DFT results

With vdW-DF-cx, we obtain for zinc-blende GaSb (F-43m) a cell volume V (8 atoms) of 230.5 Å³.
Calculations on Na₆Si₂O₆(O₂) (No. 1) with r2SCAN yield a cell volume V of 195.5 Å³ and a number of atoms in the cell of 16.
With PET-MAD-S 1.6 (machine-learned potential), we obtain for GaAs a cell volume V (Z = 4) of 182.6 Å³ and a volume per atom of 22.83 Å³.
With PBEsol, we obtain for GaAl₂InPAs₃ (No. 6) a cell volume V (8 atoms) of 186.7 Å³.
With PBEsol, we obtain for Na₃HClF (No. 12) a cell volume V of 395.1 Å³, a number of atoms in the cell of 24 and a volume per atom of 16.46 Å³.
Calculations on vacancy-ordered double perovskite Cs₂SnCl₆ (No. 225) with PET-OMat-S (machine-learned potential) yield a cell volume V of 1245 Å³, a number of formula units Z of 4 and a volume per atom of 34.59 Å³.
With r2SCAN, we obtain for LiMgCd₂ (No. 139) a cell volume V of 313.8 Å³ and a number of formula units Z of 4.
Calculations on BaCaTa₂O₆ (No. 123) with PBEsol yield a cell volume V of 130.9 Å³ and a number of formula units Z of 1.
Calculations on Be₂Zn₃Se₅ (No. 160) with PET-MAD-S 1.6 (machine-learned potential) yield a cell volume V (hexagonal axes, Z = 3) of 615.3 Å³.
Calculations on Ti₅Pd (No. 65) with PBEsol yield a cell volume V (12 atoms) of 191.6 Å³ and a volume per atom of 15.96 Å³.
With PBEsol, we obtain for TaSiC₂ (No. 156) a cell volume V (8 atoms) of 97.15 Å³.
With HSE06, we obtain for BiTaO₄ (No. 141) a cell volume V of 377.3 Å³ and a number of atoms in the cell of 24.
With HSE06, we obtain for Y₂PtAg (No. 225) a cell volume V (Z = 4) of 358.2 Å³ and a volume per atom of 22.39 Å³.
Calculations on HfPd (No. 11) with MACE-MPA-0 (machine-learned potential) yield a cell volume V (Z = 2) of 74.64 Å³ and a volume per atom of 18.66 Å³.
Calculations on WNbS3Se (P3m1) with LDA yield a cell volume V of 109.7 Å³ and a number of formula units Z of 1.
Calculations on Sr₂Bi₂O₅ (No. 62) with r2SCAN yield a cell volume V (36 atoms) of 682.6 Å³.
Calculations on TiSiO₄ (No. 14) with HSE06 yield a cell volume V (Z = 2) of 107.6 Å³.
With r2SCAN+U, we obtain for Ba₄Fe₃V(SO₄)₈ (No. 2) a cell volume V (Z = 1) of 656.6 Å³.
With LDA, we obtain for In2Al2NSb3 (R3m) a cell volume V (hexagonal axes) of 623.6 Å³ and a number of atoms in the cell of 24.
Calculations on V₃Mo₂Ru (No. 123) with r2SCAN yield a cell volume V of 83.95 Å³ and a number of formula units Z of 1.
Calculations on MgCu₄Zn₂Ga (No. 123) with r2SCAN+SOC yield a cell volume V of 105.2 Å³ and a number of formula units Z of 1.
Calculations on Pt (No. 63) with SevenNet-0 (machine-learned potential) yield a cell volume V of 62.95 Å³ and a number of atoms in the cell of 4.
With r2SCAN+rVV10, we obtain for Al₂InB₂As₅ (No. 8) a cell volume V (20 atoms) of 392.4 Å³.
Calculations on Ba₂NbN₃ (No. 15) with r2SCAN yield a cell volume V (Z = 8) of 968.2 Å³ and a volume per atom of 20.17 Å³.
With PET-MAD-S 1.6+D3(BJ) (machine-learned potential), we obtain for KAgAl₂F₈ (No. 65) a cell volume V of 296.2 Å³, a number of atoms in the cell of 24 and a volume per atom of 12.34 Å³.
Calculations on 1T-ZrSe2 (P-3m1) with PBE+D3(BJ) yield a cell volume V of 72.97 Å³, a number of atoms in the cell of 3 and a volume per atom of 24.32 Å³.
Calculations on Ru2HfGe (Fm-3m) with PBE yield a cell volume V (16 atoms) of 245.4 Å³.
With PBE, we obtain for Lu2WOs5Si2 (P4/mbm) a cell volume V (20 atoms) of 321.0 Å³.
Calculations on PtNiSi₂ (No. 9) with PET-OMat-S (machine-learned potential) yield a cell volume V (Z = 8) of 441.7 Å³ and a volume per atom of 13.80 Å³.
With r2SCAN, we obtain for Sr₂AuGaN (No. 11) a cell volume V (Z = 2) of 235.7 Å³.
With r2SCAN, we obtain for Li2PdPt (R3m) a cell volume V (hexagonal axes, Z = 3) of 163.7 Å³ and a volume per atom of 13.64 Å³.
Calculations on CsAuCl₂ (No. 166) with r2SCAN+rVV10 yield a cell volume V (hexagonal axes) of 566.3 Å³ and a number of atoms in the cell of 12.